Calculated properties

Formula & Space group & Method & Intraband plasma frequency [eV] & r.m.s. Fermi speed [×10⁵ m/s] & ρ·λ [×10⁻¹⁶ Ω m²] & Lowest free-carrier plasma energy [eV] & ω_p,max [eV] & ρλ product along the best axis [×10⁻¹⁶ Ω m²] \\
\hline
Y2GaSnGe & #59 & DFT-r2SCAN & 4.06 & 5.80 & 18.6 & 2.35 & 5.07 & 12.9 \\